Computed values

At the r2SCAN+U level, NaCaMnO4 [Cmcm, No. 63] shows an effective mass of electrons along the crystallographic a axis of 1.6 m₀. At the DFT-r2SCAN level, Pt2AuIn2 [Immm, No. 71] shows an avg. Bader charge (Pt) of -0.77 e, an avg. Bader charge (Au) of -0.33 e and an avg. Bader charge (In) of 0.94 e. At the DFT-r2SCAN level, LaTiSe3 [Pnma, No. 62] shows a mean energy of the filled selenium 4p states measured from the valence band edge of -3.20 eV. At the DFT-r2SCAN level, ScMn4P2 [P42/mnm, No. 136] shows a 450 nm reflectance of 48 %, a 550 nm reflectance of 51 %, a 633 nm reflectance of 51 % and a 650 nm reflectance of 51 %. According to SevenNet-0 (machine-learned potential), CuAgBiO3 [Pc, No. 7] has a bulk modulus B_0 of 76 GPa. At the r2SCAN+U level, TlCo(SO4)2 [C2/m, No. 12] shows an EFG V_zz (S) of -2.58 ×10²¹ V/m², a quadrupole asymmetry parameter for sulfur of 0.08, a S quadrupolar coupling constant C_Q (absolute value) of 4.33 MHz and a highest ν_NQR(S) of 2.17 MHz. According to DFT-r2SCAN, Sr2BN2Br [R-3m, No. 166] (at T = 600 K) has a C_V of 1.73 MJ/(m³ K). At the DFT-r2SCAN level, Ca2TiIr3Ge4 [P-4m2, No. 115] shows an EFG V_zz (Ca) of 0.86 ×10²¹ V/m², a quadrupole asymmetry parameter for calcium of 0.34, a Ca quadrupolar coupling constant C_Q (absolute value) of 0.844 MHz, a highest ν_NQR(Ca) of 0.179 MHz, an EFG V_zz (Ti) of 3.02 ×10²¹ V/m² and a quadrupole asymmetry parameter for titanium of 0.00. According to DFT-r2SCAN, HfZrPd2Cu2Al2 [P-4m2, No. 115] has an ε″ (interband, 0.5 eV) of 6.2, an ε″ (interband, 0.75 eV) of 31, an ε″ (interband, 1 eV) of 36, an ε″ (interband, 1.25 eV) of 30, an ε″ (interband, 1.5 eV) of 25 and an ε″ (interband, 2 eV) of 12. At the r2SCAN shifted to the HSE06 gap level, Ca2Ru3O8 [C2/m, No. 12] shows a computed absorption onset relative to the band gap of 0.09 eV, a lowest photon energy with direct absorption coefficient α_dir ≥ 10 μm⁻¹ of 2.05 eV and an ideal solar cell efficiency η (thickness L = 0.5 μm, direct absorption) of 24.3 %. At the r2SCAN+rVV10 level, the Zn(0001)–corundum-structured Al2O3(0001) interface (remark: this method failed a lab check: a work of adhesion's change between two substrates) shows an ideal work of separation (W_sep) of 0.740 J m⁻², a min(W_sep, 2γ_metal) of 0.741 J m⁻² and a θ_c of 73.5 deg. According to DFT-r2SCAN, Rb2KSnF6 [R-3m] has an avg. Bader charge (Rb) of 0.91 e, an avg. Bader charge (K) of 0.89 e, an avg. Bader charge (Sn) of 2.22 e and an avg. Bader charge (F) of -0.82 e. According to HSE06+BSE, B2ClBr5 [Pm, No. 6] (external pressure of 2 GPa) has a binding energy of the lowest Q = 0 exciton of 2.111 eV, a spectral position of the lowest-energy bright exciton of 4.086 eV and a n_BSE(589 nm) of 2.020. At the DFT-r2SCAN level, CaCu2P4 [Fddd, No. 70] shows an EFG V_zz (Ca) of 2.96 ×10²¹ V/m², a quadrupole asymmetry parameter for calcium of 0.56, a Ca quadrupolar coupling constant C_Q (absolute value) of 2.92 MHz, a highest ν_NQR(Ca) of 0.605 MHz, an EFG V_zz (Cu) of 1.87 ×10²¹ V/m² and a quadrupole asymmetry parameter for copper of 0.75. According to DFT-PBEsol, Cu2AlGaO4 [R-3m] has an atomic volume of 10.4 A^3/atom. According to DFT-HSE06, MoAu2Cu [P4mm, No. 99] (remark: doubtful: it includes the strain energy of another functional's geometry) has a formation energy per atom of 0.20 eV atom⁻¹. At the r2SCAN+rVV10 level, the (10-1) surface of Bi3SbSe3 [P21/m] (ending in Bi over Sb) shows a γ_surf of 0.26 J m⁻². At the r2SCAN+rVV10 level, antiperovskite Sr3SbN shows a one-dimensional r.m.s. amplitude of vibration of strontium atoms at 0 K of 0.046 angstrom, a one-dimensional r.m.s. amplitude of vibration of antimony atoms at 0 K of 0.041 angstrom and a one-dimensional r.m.s. amplitude of vibration of nitrogen atoms at 0 K of 0.062 angstrom. At the DFT-r2SCAN level, Zr3Co2Zn [P4/mmm, No. 123] shows an atomic volume of 17.2 A^3/atom. At the DFT-HSE06 level, the (100) LaPd2GaGe surface [P4/nmm, No. 129] (8.6 Å thick layer) shows a WF of 3.87 eV. According to DFT-r2SCAN, La2PtSn4 [Amm2] has a modulus of rigidity of 33.3 GPa, a modulus of elasticity of 85.9 GPa, a lateral contraction ratio ν of 0.29, a crystallographic density D_x of 8.19 g cm⁻³, a bulk modulus of 67.3 GPa and a universal elastic anisotropy (A_U) of 0.42. At the DFT-r2SCAN level, the (103) BaSrZn surface [I4mm, No. 107] (top layer a half layer of Sr, then Zn) shows a WF of 2.63 eV. According to DFT-r2SCAN, CeZnPO [R-3m, No. 166] (at T = 300 K) has a 100 × F_cubic/F_harmonic at classical thermal displacements of 18, a percentage of the inverse lifetime of heat-carrying phonons due to four-phonon collisions of 5 and an off-diagonal contribution to lattice thermal conductivity in percent of 2. At the r2SCAN+rVV10 level, amorphous Sb35Ge17Se48 (remark: a learned potential made the glass) shows a high-frequency relative permittivity (ε_∞) of 12.7 and a static relative permittivity of 27.3.